- rhombohedral ZnNiF₆ (zinc nickel fluoride) in R-3, No. 148: r2SCAN meta-GGA total spin moment 0.00 μB/formula unit